| formula | symmetry | case | functional | remark | result | measured |
|---|---|---|---|---|---|---|
| TaRh | P4/mmm | - | r2SCAN | - | G-modulus 88.4 GPa; tensile modulus 238 GPa; lateral contraction ratio ν 0.35; volumetric mass density 15.1 g cm⁻³; bulk modulus 257 GPa; AU 1.5 | - |
| Mg₂ZnN₂ | I4/mmm, no. 139 | Li-on-Mg substitution | HSE06 | - | E(0/-) - E_VBM 0.08 eV; E_CBM - E(0/-) 1.25 eV | - |
| Mg₃Ir₂H₁₂ | Cm, no. 8 | - | r2SCAN | - | calculated smallest direct gap 3.81 eV; calculated Eg^SOC 3.66 eV | - |
| LiNi₂P₃O₁₀ | P2₁/m, no. 11 | - | r2SCAN+U | - | ΔHf -2.25 eV atom⁻¹ | - |
| La2Pd3AlGe4 | P-4m2 | - | r2SCAN | - | Pd–Ge nearest-neighbor distance 2.49 Å; Al–Ge nearest-neighbor distance 2.61 Å; La–Pd nearest-neighbor distance 3.27 Å | - |
| SrCF | C2/m | - | r2SCAN | - | electron Fröhlich coupling constant 4.03; electron polaron binding energy Ep 193 meV; conduction-band polaron mass 2.9 m_0; αh 14.8; mean energy of the longitudinal polar phonons 45 meV | - |
| Li2Cu2PoO6 | C2/m | - | r2SCAN | - | energy above hull (E_hull) 86 meV/atom; E_coh 3.88 eV atom⁻¹; volumetric mass density 5.84 g cm⁻³; E_form (SOC) -1.078 eV atom⁻¹ | - |
| langasite-type La₃Ga₅ZrO₁₄ | - | p-type conduction | r2SCAN + SOC | - | thermoelectric power (TEP) at 600 K with doping of 1e+18 per cubic centimetre 798 μV K⁻¹; thermoelectric power (TEP) at 600 K with doping of 1e+19 per cubic centimetre 600 μV K⁻¹; thermoelectric power (TEP) at 600 K with doping of 1e+20 per cubic centimetre 402 μV K⁻¹; thermoelectric power (TEP) at 600 K with doping of 1e+21 per cubic centimetre 203 μV K⁻¹ | - |
| Hf₂Rh₂Cu₂InAl | P4̄m2, no. 115 | - | r2SCAN | - | G-modulus 49.3 GPa; tensile modulus 135 GPa; lateral contraction ratio ν 0.36; volumetric mass density 10.9 g cm⁻³; bulk modulus 166 GPa; AU 1.0 | - |
| ordered CaSe₀.₇₅S₀.₂₅ | P4/mmm, no. 123 | - | r2SCAN+rVV10 | - | zz component of the S electric-field-gradient tensor in its principal axis system -0.64 ×10²¹ V/m²; electric field gradient asymmetry η at the sulfur nucleus 0.00; abs(CQ) for S 1.08 MHz; S NQR frequency ν_NQR (highest line) 0.540 MHz | - |
| MgSn₂F₆ | P2₁/c, no. 14 | electrons in the conduction band | r2SCAN + SOC | - | thermoelectric power (TEP) at 900 K with doping of 1e+18 per cubic centimetre -715 μV K⁻¹; thermoelectric power (TEP) at 900 K with doping of 1e+19 per cubic centimetre -517 μV K⁻¹; thermoelectric power (TEP) at 900 K with doping of 1e+20 per cubic centimetre -321 μV K⁻¹; thermoelectric power (TEP) at 900 K with doping of 1e+21 per cubic centimetre -138 μV K⁻¹ | - |
| iron telluride | Cmcm, no. 63 | - | PBEsol | - | ΔHf 0.03 eV atom⁻¹ | - |
| Mg2(BO3)F | Pnma | - | r2SCAN | - | energy above hull (E_hull) 4 meV/atom; E_coh 5.82 eV atom⁻¹; volumetric mass density 3.09 g cm⁻³ | - |
| Bi₂PoSe₂ | R3m, no. 160 | atomically thin sheet, 1-layer | r2SCAN+rVV10 | doubtful | surface electron affinity χ 5.11 eV | - |
| dicesium pentasulfide | P2₁2₁2₁, no. 19 | - | HSE06 | - | calculated smallest direct gap 2.71 eV; calculated Eg^SOC 2.70 eV | - |
| CuAl₃As₂Se₂ | P4̄m2, no. 115 | - | r2SCAN | - | maximum polar LO phonon wavenumber 405 cm^-1 | - |
| CaCrCoC₂ | I4̄m2, no. 119 | spin spiral, turn angle 120° | r2SCAN | - | net magnetization 0.00 μB/atom | - |
| CV₂ | P3̄m1, no. 164 | Y-on-vanadium substitution, 1/18 substitution | HSE06 | - | density of states within about 0.4 eV of the Fermi energy 0.394 states/eV per atom | - |
| phosphorus trioxide | P2₁, no. 4 | - | r2SCAN+rVV10 | - | G-modulus 19.3 GPa; tensile modulus 46.0 GPa; lateral contraction ratio ν 0.19; volumetric mass density 2.61 g cm⁻³; bulk modulus 18.7 GPa; AU 3.3 | P2O3 (monoclinic, P21/m): density = 2.13 g/cm³ |
| spinel zinc indate | Fd3̄m, no. 227 | - | HSE06 | or more | minimum same-k energy spacing from the lowest conduction band to the next near the conduction band minimum in HSE06 3 eV | - |
| Na₂In₂AsP | P1̄, no. 2 | - | r2SCANh | doubtful: it includes the strain energy of another functional's geometry | energy of mixing ΔE_mix (reference states: NaInP and NaInAs, both in space group C2/m) 0.886 meV/atom | - |
| F-43m GaP(110) on F-43m GaAs(110) | - | - | HSE06 | - | VBO (GaP relative to GaAs) -0.60 eV | - |
| PbGa₂Te₄ | Cccm, no. 66 | - | DD-PBE0 | - | calculated smallest direct gap 1.222 eV | - |
| Ag₂CdGeTe₄ | I4̄, no. 82 | temperature: 300 | Boltzmann equation in r2SCAN | - | r2SCAN BTE lattice thermal conductivity at 300 K, averaged over x, y and z 1.11 W/(m K); minimum principal component of κph(300 K) from the BTE at the r²SCAN level 1.10 W/(m K); anisotropy factor κ_lat(max)/κ_lat(min) at T = 300 K from the BTE with the r2SCAN meta-GGA 1.02; mean relative spectral width of the phonon modes at 300 K from Boltzmann transport theory at the r²SCAN level 4.93 %; relative coherence contribution to the lattice thermal conductivity at 300 K (BTE, r2SCAN) 8.03 % | - |